Calculated properties

Rb2SiP4O13 (space group P-1)
functional: r²SCAN
EFG Vzz (Si): 0.80 ×10²¹ V/m²
asymmetry parameter of the electric field gradient at Si: 0.63

monoclinic Y2GeCl8 (space group C2/m)
functional: r2SCAN+rVV10
Y 4d electron count per atom (filled states): 1.6
Ge 4s electron count per atom (filled states): 2.0
occupied Ge 4s band center relative to the valence band maximum: -5.53 eV
Ge 4p electron count per atom (filled states): 1.5
Cl 3p electron count per atom (filled states): 5.4
occupied Cl 3p band center relative to the valence band maximum: -2.75 eV

amorphous Ho0.7Al0.3O1.5 on GaN
functional: r2SCAN with hybrid band edges
remark: a learned potential made the glass; 4f levels left out
hole barrier height: 1.341 eV

K4Ni3F10 (space group I4/mmm)
functional: r2SCAN+U
hull distance: 0.0 meV atom⁻¹
calculated density: 3.70 g/cm3